Simulation summary

formula & symmetry & case & method & remark & result & experiment \\
\hline
Sc$_4$Y & I4/mmm, #139 & - & r²SCAN & - & real permittivity ε′ at 633 nm -2.6; dielectric loss factor ε″ at 633 nm wavelength 13 & - \\
Cu$_2$SSeTeZr & C2/m, #12 & - & r²SCAN & - & volume per atom 23 Å3/atom & - \\
TiP-type HfP & P63/mmc & - & r²SCAN & - & shear modulus G 90.4 GPa; elastic modulus 227 GPa; Poisson's ratio 0.25; D$_{calc}$ 9.68 g/cm3; bulk modulus of elasticity 152 GPa; elastic anisotropy (universal index) 0.68 & density 9.78 g/cm³ (hexagonal, theoretical (X-ray) density) \\
AsCaZn & C2/m, #12 & - & r²SCAN & - & magnitude of e²qQ/h at the Zn site 13.2 MHz; maximum zinc nuclear quadrupole resonance (NQR) frequency 3.50 MHz; V$_{zz}$ at the As nucleus 3.61 ×10²¹ V/m²; η of the EFG at As 0.84; magnitude of e²qQ/h at the As site 27.1 MHz; maximum arsenic nuclear quadrupole resonance (NQR) frequency 15.1 MHz & - \\
RbLiGa2H8 & R-3 & - & r²SCAN & - & electron effective mass m* 0.65 m_0 & - \\
B$_2$FeRuSr & I$\bar{4}$m2, #119 & - & SevenNet-l3i5 (machine-learned potential) & - & formation energy -0.2 eV/atom & - \\
Ga$_{16}$Ni$_7$Ti$_6$ & Fm$\bar{3}$m, #225 & - & r²SCAN & - & imaginary part of the dielectric constant due to interband transitions at 0.5 eV 55; imaginary part of the dielectric constant due to interband transitions at 0.75 eV 40; imaginary part of the dielectric constant due to interband transitions at 1 eV 37; imaginary part of the dielectric constant due to interband transitions at 1.25 eV 35; imaginary part of the dielectric constant due to interband transitions at 1.5 eV 22; imaginary part of the dielectric constant due to interband transitions at 2 eV 27 & - \\
As$_2$Cu$_2$PbSr & P$\bar{3}$m1, #164 & - & PET-OMat-S (machine-learned potential) & - & minimum optical phonon frequency ω$_{min}$ at the Γ point (imaginary modes negative) 46.34 cm-1 & - \\
FeMoO₆Ta & P4₂nm & - & r2SCAN+U & - & magnetization M 0.0 μB/atom & - \\
InGaZnAlO$_x$ glass (In:Ga:Zn:Al = 50:35:9:6) & - & - & r2SCAN+rVV10 & a learned potential made the glass & phonon heat capacity C$_v$(500 K) in the harmonic approximation 0.488 J/g·K; phonon heat capacity C$_v$(600 K) in the harmonic approximation 0.503 J/g·K & - \\
BaSnSr & Pnma, #62 & - & HSE06 + spin-orbit coupling & - & Seebeck coefficient α at 600 K without doping -72 μV/K; Seebeck coefficient α at 900 K without doping -80 μV/K & - \\
Co3Ir4 & I4/mmm & - & SOGGA & - & D(E) averaged from about 0.2 eV below to about 0.2 eV above E$_F$ 1.156 states/eV per atom; degree of spin polarisation around E$_F$ -13.28 %; maximum local spin moment 1.506 Bohr magnetons & - \\
2H-S$_2$W & - & arsenic interstitial & r2SCAN+rVV10 with HSE06 band edges & - & (2+/+) defect level below the bottom of the conduction band 1.25 eV; (+/−) defect level below the bottom of the conduction band 0.99 eV & - \\
F$_6$Fr$_5$Rb & C2/m, #12 & - & HSE & - & calculated E$_g$ 6.3 eV & - \\
AsIn$_4$P$_2$Sb & Pm, #6 & neutral antimony-on-indium antisite defect (site 7 of 8), 32-atom cell, from the pure elements & r²SCAN & - & formation energy E$_f$ 2.1 eV & - \\
CdP$_2$Sr$_2$ & Cmc2$_1$, #36 & - & LAK & - & calculated minimum vertical band gap 1.726 eV & - \\
Cs$_3$K$_2$NpO$_6$ & C2/m, #12 & - & r²SCAN & - & volume per atom 21 Å3/atom & - \\
Ag2Ir3O8 & C2/m & - & r²SCAN & - & logarithmic derivative of the magnetic moment with respect to volume 5.91; bulk modulus of elasticity 50.3 GPa & - \\
CoNiSc$_3$ & Pmmn, #59 & - & r²SCAN & - & plasma energy 1.40 eV; Fermi velocity v$_F$ (rms) 2.36 ×10⁵ m/s; product of resistivity and mean free path 70.5 ×10⁻¹⁶ Ω m²; minimum plasma energy ħω_p 1.00 eV; maximum plasma energy ħω_p 1.82 eV; ρλ product along the best axis 51.6 ×10⁻¹⁶ Ω m² & - \\
BaPdAg2In & Imm2 & - & r²SCAN & - & Ba 5p orbital occupancy per atom 6.0; centroid of the occupied Ba 5p PDOS (E$_F$ = 0) -13.69 eV; Pd 4d orbital occupancy per atom 9.5; centroid of the occupied Pd 4d PDOS (E$_F$ = 0) -2.62 eV; Ag 4d orbital occupancy per atom 9.9; centroid of the occupied Ag 4d PDOS (E$_F$ = 0) -4.85 eV & - \\
Cu$_4$MgTi$_3$ & R$\bar{3}$m, #166 & - & EAM (force field) & - & volume per atom 15 Å3/atom & - \\
Rb$_2$LiCmCl$_6$ & Fm$\bar{3}$m, #225 & - & r2SCAN+rVV10 & - & 300 K effective density of valence-band states N$_V$ 7.5e+20 cm^-3; energy separation to the next valence band of the same spin 0.00 eV; absolute VBM↑–VBM↓ separation 0.47 eV & - \\
Ir$_2$O$_{12}$Y$_5$ & C2/m, #12 & (001) slab, outermost layer half a layer of Ir, subsurface 2 O & r²SCAN & - & work function Φ 5.8 eV & - \\
Sc2Zn15Ga2 & R-3m & - & r²SCAN & - & optical reflectivity R at 450 nm 67 %; optical reflectivity R at 550 nm 61 %; optical reflectivity R at 633 nm 60 %; optical reflectivity R at 650 nm 59 % & - \\
Fe2RhCu & Cmmm & - & r²SCAN & - & bare Drude plasma energy 5.88 eV; minimum Drude plasma frequency over polarization directions 5.49 eV; plasmonic figure of merit −ε′/ε″ at 633 nm 0.19; solar absorptivity of the opaque material 36 %; daylight transmittance of a 10 nm film 18 %; width of the energy range where the principal components of Re ε differ in sign 0.00 eV & - \\
BaS$_2$Sr & R$\bar{3}$m, #166 & - & HSE & - & ε$_∞$ 4.28; refractive index 2.07; optical birefringence 0.004; normal-incidence reflectivity from ε$_∞$ 0.121; electronic polarizability 14.9 Å³ per formula unit & - \\
orthorhombic AlGdO$_3$ & - & - & r²SCAN & - & ratio of bulk modulus to shear modulus 1.66; v$_l$ 7.02 km s⁻¹; transverse speed of sound 4.06 km s⁻¹; average elastic wave velocity v$_m$ 4.51 km s⁻¹; Debye temperature 616 K; minimum lattice thermal conductivity 1.8 W m-1 K-1 & longitudinal speed of sound 6.75 km/s (perovskite structure, polycrystal), transverse speed of sound 4.02 km/s (perovskite, isotropic aggregate) \\
Cd$_4$HgSeTe$_4$ & I4mm, #107 & - & DFT-LDA & - & volume per atom 26 Å3/atom & - \\
CoRhCl6 & R-3 & - & GGA-PBEsol & - & volume per atom 19 Å3/atom & - \\
Nb2VIr & P42/mmc & - & r²SCAN & - & V$_{zz}$ at the Nb nucleus 11.6 ×10²¹ V/m²; η of the EFG at Nb 0.21; magnitude of e²qQ/h at the Nb site 89.5 MHz; maximum niobium nuclear quadrupole resonance (NQR) frequency 14.9 MHz; V$_{zz}$ at the V nucleus -1.13 ×10²¹ V/m²; η of the EFG at V 0.00 & - \\
zinc-blende SiGe & F-43m & at 4.5 GPa & HSE & - & calculated minimum vertical band gap 3.167 eV & - \\
IrScY & P31m, #157 & hafnium at the yttrium position, 1 in 9 & GGA-PBEsol & - & D(E) averaged from about 0.4 eV below to about 0.4 eV above E$_F$ 0.993 states/eV per atom & - \\